the study of adsorption in HSE06 (starting from r2SCAN's structures) predicts that the (11-20) surface of indium gallium zinc oxide in R3m has an adsorption energy of CO by HSE06 of -1.02 eV.